| Crystal | Space group | Functional | Remark | Result |
|---|---|---|---|---|
| CaGaGe | P63/mmc | r²SCAN+rVV10 | - | unit-cell volume (Z = 4) 261.4 Å³ |
| MoIrGeSi | Cmmm | DFT-HSE06 | - | conventional cell volume (16 atoms) 220.5 Å³ |
| CrPt intermetallic | Pmma, #51 | DFT-PBEsol | - | cell volume V 53.05 Å³; number of atoms in the cell 4; volume per atom 13.26 Å³ |
| manganese aluminum silicide Mn2AlSi | Immm, #71 | DFT-HSE06 | doubtful: it relaxed to a cell whose proportions differ from the given one's by over 8% | cell volume 117.1 Å³; number of formula units Z 2 |
| RuAl3 intermetallic | P63/mmc, #194 | PET-MAD-S 1.6 (machine-learned potential) | - | volume of the conventional unit cell (8 atoms) 121.6 Å³; volume per atom 15.20 Å³ |
| SrCdTl2 intermetallic | Fm-3m, #225 | DFT-r2SCAN | - | cell volume V (16 atoms) 454.9 Å³ |
| K3SmSb2 | Ia-3 | r²SCAN+rVV10 | - | volume of the unit cell (96 atoms) 3871 Å³ |
| nickel sulfide NiS2 | P63mc, #186 | r²SCAN+D3(BJ) | - | volume of the conventional unit cell (Z = 2) 96.67 Å³ |
| Ti2RuO6 | P21/c | LAK | - | cell volume V (18 atoms) 193.7 Å³ |
| rubidium sodium phosphide Rb2NaP | P63/mmc, #194 | B1WC | - | unit-cell volume 263.1 Å³; number of atoms in the cell 8; volume per atom 32.89 Å³ |
| SiAsH | Cmc21, #36 | HSE06+D3 | - | volume of the unit cell (Z = 4) 194.4 Å³ |
| SrPdCd4 intermetallic | P-6m2, #187 | HISS+SOC | - | cell volume (6 atoms) 142.7 Å³; volume per atom 23.78 Å³ |